{"compound": "InGa2P3", "space_group": "C2/m", "method": "GFN1-xTB (tight binding)", "unit cell volume (Z = 4) [Å³]": 574.8, "volume per atom [Å³]": 23.95}
{"compound": "CaIrPtGe2", "space_group": "P4/nmm", "method": "r2SCAN meta-GGA", "unit cell volume (Z = 2) [Å³]": 182.9}